{"formula": "alpha-KNO3", "sg": "Pnma", "case": "holes", "xc": "HSE06 with spin–orbit coupling", "remark": "The holes are so heavy that they may hop rather than move in bands, which the calculation assumes", "Seebeck coefficient (1e+18 cm⁻³ doping, 600 K) [uV/K]": 823, "Seebeck coefficient (1e+19 cm⁻³ doping, 600 K) [uV/K]": 625, "Seebeck coefficient (1e+20 cm⁻³ doping, 600 K) [uV/K]": 427, "Seebeck coefficient (1e+21 cm⁻³ doping, 600 K) [uV/K]": 228}
{"formula": "sodium uranium molybdenum oxide Na₂UMoO₆", "sg": "#14", "xc": "r2SCAN+U", "average spin moment per Mo atom including induced moments [μ_B]": 2}
{"formula": "intermetallic NiAu₂Zn₄", "sg": "#139", "xc": "r2SCAN", "magnitude of the Zn quadrupole coupling constant [MHz]": 16.2, "Zn NQR frequency ν_NQR (highest line) [MHz]": 4.75}
{"formula": "gold tin telluride AuSnTe₃", "sg": "#2", "xc": "r2SCAN+rVV10", "mean Bader atomic volume of gold [Å³]": 24.2, "mean Bader atomic volume of tin [Å³]": 32.5, "mean Bader atomic volume of tellurium [Å³]": 35.0}
{"formula": "intermetallic Gd₄IrCd", "sg": "#216", "xc": "r2SCAN", "DOS at the Fermi level (SOC included) [per eV per atom]": 0.54}
{"formula": "(110)-oriented intermetallic HfV₂₆ surface", "sg": "#229", "xc": "r2SCAN", "surface energy γ [J m-2]": 2.36}
{"formula": "ordered InAs₀.₂₅P₀.₇₅", "sg": "#38", "case": "V_P defect, site 4d at 0 0.25 0.62", "xc": "HSE06", "(+/3+) CTL above the VBM [eV]": 0.08, "(+/3+) CTL below the CBM [eV]": 1.02, "(−/+) CTL above the VBM [eV]": 0.92, "(−/+) CTL below the CBM [eV]": 0.18}
{"formula": "MgSnSb2", "sg": "I-42d", "case": "electrons", "xc": "HSE06 with spin–orbit coupling", "Seebeck coefficient (1e+18 cm⁻³ doping, 300 K) [uV/K]": -211, "Seebeck coefficient (1e+19 cm⁻³ doping, 300 K) [uV/K]": -135, "Seebeck coefficient (1e+20 cm⁻³ doping, 300 K) [uV/K]": -95, "Seebeck coefficient (1e+21 cm⁻³ doping, 300 K) [uV/K]": -40}
{"formula": "HfTaAg", "sg": "P4/nmm", "xc": "HSE06", "lowest zone-center optical phonon frequency (negative if imaginary) [cm⁻¹]": 72.05}
{"formula": "strontium manganese chromium oxide Sr₂MnCrO₆", "sg": "#225", "xc": "r2SCAN+U", "Fermi-level DOS projected onto Sr 4d orbitals (per eV per Sr atom)": 0.027, "Fermi-level DOS projected onto Mn 3d orbitals (per eV per Mn atom)": 0.017, "Fermi-level DOS projected onto Cr 3d orbitals (per eV per Cr atom)": 0.88, "Fermi-level DOS projected onto O 2p orbitals (per eV per O atom)": 0.15}
{"formula": "Si₂CSn", "sg": "#25", "case": "at 1.5 GPa", "xc": "PBEsol", "remark": "doubtful: the average over energy may be far from the value at the Fermi level itself, and can even change the other way", "electronic density of states near the Fermi level (within about 0.2 eV) [states/eV per atom]": 0.406}
{"formula": "rock-salt CdS", "sg": "#225", "xc": "r2SCAN with spin–orbit coupling", "remark": "The undoped crystal's own electrons and holes change the coefficient by 10 μV/K or more up to 10¹⁸ per cm³ at 600 K and up to 10¹⁹ at 900 K, and the second set's often at heavier doping and lower temperature too. Those values, of which some even have their sign reversed, hang on the gap, and on giving electrons and holes the same relaxation time. r2SCAN usually makes a gap too narrow. HSE06 gives these bands a gap of 1.23 eV", "Seebeck coefficient at zero doping and T = 600 K [uV/K]": -162, "Seebeck coefficient at zero doping and T = 900 K [uV/K]": -96}